Calculated properties

Task: estimate the r2SCAN+rVV10 result for RbBiBr4 (rubidium bismuth bromide) (space group #15).
Answer: electrons per atom (filled shells, Rb 4p) 6.0, band centre from the valence band top (filled shells, Rb 4p) -9.42 eV, electrons per atom (filled shells, Bi 6s) 2.0, band centre from the valence band top (filled shells, Bi 6s) -9.30 eV, electrons per atom (filled shells, Bi 6p) 2.0 and electrons per atom (filled shells, Br 4p) 5.5

Task: estimate the r2SCAN result for HfTaFe intermetallic (space group #107).
Answer: electrons per atom (filled shells, Hf 5d) 3.2, band centre from the Fermi level (filled shells, Hf 5d) -2.00 eV, electrons per atom (filled shells, Ta 5d) 4.0, band centre from the Fermi level (filled shells, Ta 5d) -2.12 eV, electrons per atom (filled shells, Fe 3d) 6.9 and band centre from the Fermi level (filled shells, Fe 3d) -1.86 eV

Task: estimate the r2SCAN result for Cs2K4Be2O5 (cesium potassium beryllium oxide) (space group #12).
Answer: electrons per atom (filled shells, Cs 5p) 5.9, band centre from the valence band top (filled shells, Cs 5p) -8.33 eV, electrons per atom (filled shells, K 3p) 6.0, band centre from the valence band top (filled shells, K 3p) -13.05 eV, electrons per atom (filled shells, O 2p) 5.2 and band centre from the valence band top (filled shells, O 2p) -1.14 eV

Q: What does r2SCAN give for YbPd5Ga2 (space group I4/mmm)?
A: The electrons per atom (filled shells, Yb 5d) is 1.9, the band centre from the Fermi level (filled shells, Yb 5d) is -2.95 eV, the electrons per atom (filled shells, Yb 4f) is 13.5, the band centre from the Fermi level (filled shells, Yb 4f) is -1.06 eV, the electrons per atom (filled shells, Pd 4d) is 9.3 and the band centre from the Fermi level (filled shells, Pd 4d) is -3.18 eV.

Task: estimate the r2SCAN result for CrMnCoGe (space group F-43m).
Answer: electrons per atom (filled shells, Cr 3d) 5.1, band centre from the Fermi level (filled shells, Cr 3d) -2.12 eV, electrons per atom (filled shells, Mn 3d) 5.9, band centre from the Fermi level (filled shells, Mn 3d) -2.46 eV, electrons per atom (filled shells, Co 3d) 7.9 and band centre from the Fermi level (filled shells, Co 3d) -2.33 eV

Q: What does r2SCAN give for RhIn4 intermetallic (space group #123)?
A: The electrons per atom (filled shells, Rh 4d) is 8.5, the band centre from the Fermi level (filled shells, Rh 4d) is -2.48 eV, the electrons per atom (filled shells, In 5s) is 1.1, the band centre from the Fermi level (filled shells, In 5s) is -5.54 eV, the electrons per atom (filled shells, In 5p) is 1.8 and the band centre from the Fermi level (filled shells, In 5p) is -3.12 eV.

Q: What does r2SCAN give for Rb3AcBi2O6 (space group P-3m1)?
A: The electrons per atom (filled shells, Ac 6d) is 1.3, the band centre from the valence band top (filled shells, Ac 6d) is -1.88 eV, the electrons per atom (filled shells, Ac 5f) is 0.6, the band centre from the valence band top (filled shells, Ac 5f) is -1.29 eV, the electrons per atom (filled shells, O 2p) is 5.0 and the band centre from the valence band top (filled shells, O 2p) is -1.29 eV.

Q: What does r2SCAN+rVV10 give for K2LiNbS4 (space group P-1)?
A: The electrons per atom (filled shells, K 3p) is 6.0, the band centre from the valence band top (filled shells, K 3p) is -12.82 eV, the electrons per atom (filled shells, Nb 4d) is 3.9, the electrons per atom (filled shells, S 3p) is 4.8 and the band centre from the valence band top (filled shells, S 3p) is -1.62 eV.

Q: What does r2SCAN+U give for Ba2FeOsO6 (space group R-3m)?
A: The electrons per atom (filled shells, Ba 5p) is 5.9, the band centre from the valence band top (filled shells, Ba 5p) is -11.97 eV, the electrons per atom (filled shells, Fe 3d) is 5.7, the band centre from the valence band top (filled shells, Fe 3d) is -6.47 eV, the electrons per atom (filled shells, Os 5d) is 5.2 and the band centre from the valence band top (filled shells, Os 5d) is -4.72 eV.

Q: What does r2SCAN give for Sc2Rh4ZnIn (space group R-3m)?
A: The electrons per atom (filled shells, Sc 3d) is 1.8, the band centre from the Fermi level (filled shells, Sc 3d) is -2.42 eV, the electrons per atom (filled shells, Rh 4d) is 8.5, the band centre from the Fermi level (filled shells, Rh 4d) is -2.22 eV, the electrons per atom (filled shells, Zn 3d) is 10 and the band centre from the Fermi level (filled shells, Zn 3d) is -6.67 eV.

Q: What does r2SCAN give for Ti2Ni3Si (titanium nickel silicide) (space group #194)?
A: The electrons per atom (filled shells, Ti 3d) is 2.9, the band centre from the Fermi level (filled shells, Ti 3d) is -1.99 eV, the electrons per atom (filled shells, Ni 3d) is 8.8, the band centre from the Fermi level (filled shells, Ni 3d) is -2.60 eV, the electrons per atom (filled shells, Si 3p) is 3.3 and the band centre from the Fermi level (filled shells, Si 3p) is -4.29 eV.

Q: What does r2SCAN+rVV10 give for Sr2Rh3Bi4 intermetallic (space group #69)?
A: The electrons per atom (filled shells, Rh 4d) is 8.5, the band centre from the Fermi level (filled shells, Rh 4d) is -2.38 eV, the electrons per atom (filled shells, Bi 6s) is 1.8, the band centre from the Fermi level (filled shells, Bi 6s) is -11.29 eV, the electrons per atom (filled shells, Bi 6p) is 3.5 and the band centre from the Fermi level (filled shells, Bi 6p) is -3.12 eV.